Computed values

compound, space group, case, functional, remark, result
stannite SnCoCu2Se4, -, "(001) facet, half a plane of Cu termination above 2 Se, from the bulk band edges", r²SCAN, -, valence band maximum below the vacuum level 5.0 eV
Ga4Ru2NiSc, "R-3m, no. 166", -, r²SCAN, -, K0 115 GPa
ordered Mn5Ge1.5Si1.5, "P-62m, no. 189", -, r²SCAN, -, logarithmic volume derivative of the magnetic moment 0.81; inverse volume compressibility 127 GPa
β-AlGa0.5In0.5O3/β-In0.5Al0.5GaO3 (substrate: β-AlGa0.5In0.5O3(010)), -, -, a dielectric-dependent hybrid+SOC, this method failed a lab check: barrier for holes, valence-band offset (β-AlGa0.5In0.5O3 minus β-In0.5Al0.5GaO3) -0.279 eV